Computed values

With r2SCAN+rVV10, we obtain for Cs2RbLuCl6 (Fm-3m) a highest nuclear quadrupole resonance frequency of chlorine of 2.57 MHz.

Calculations on Fr2AgCmBr6 (Fm-3m) with r2SCAN+rVV10 yield a highest nuclear quadrupole resonance frequency of bromine of 46.6 MHz.